First-principles data

AlNiRuTa in P4mm by DFT (PBEsol) -> volume of the unit cell 55.03 Å³, number of formula units Z 1
NiCu3Co4P4 in I-42m by PET-OMat-S (machine-learned potential) -> unit-cell volume (24 atoms) 273.0 Å³, volume per atom 11.37 Å³